DFT results

r²SCAN run on trigonal RhNiSe2 in P-3m1 finished: unit cell volume = 66.00 Å³, number of formula units Z = 1, volume per atom = 16.50 Å³
r2SCAN+D3(BJ) run on triclinic C16H22O8 in P-1 finished: unit cell volume (Z = 1) = 415.8 Å³, volume per atom = 9.040 Å³
r2SCAN+rVV10 run on Zn(OH)2 in P212121 finished: unit cell volume (Z = 4) = 205.8 Å³
GGA-PBEsol run on B32 GaLi (remark: doubtful) finished: volume of the unit cell = 233.0 Å³, number of atoms in the cell = 16
PET-MAD-S 1.6 (machine-learned potential) run on tetragonal LuGeS in P4/nmm finished: conventional cell volume = 117.4 Å³, number of atoms in the cell = 6
HSE12s run on orthorhombic HgAg2SiS2Se2 in Fmm2 finished: unit cell volume = 777.7 Å³, number of atoms in the cell = 32, volume per atom = 24.30 Å³
r2SCAN+U run on monoclinic CrNaF4 in P21/c finished: cell volume V (24 atoms) = 297.8 Å³
GGA-PBE run on monoclinic CrCoSi2 in P21 finished: unit cell volume = 92.62 Å³, number of atoms in the cell = 8
r2SCAN+rVV10 run on orthorhombic ThSe2 in Pnma finished: volume of the unit cell = 305.3 Å³, number of formula units Z = 4
r2SCAN+rVV10 run on CsTlF3 in R-3 finished: volume of the conventional unit cell (hexagonal axes) = 636.9 Å³, number of formula units Z = 6
r²SCAN run on Y4AgGa3 in C2/m finished: cell volume (Z = 4) = 774.4 Å³
HSEsol run on tetragonal CdZnCu2Mg4Ba2 in P4mm finished: conventional cell volume = 509.2 Å³, number of atoms in the cell = 20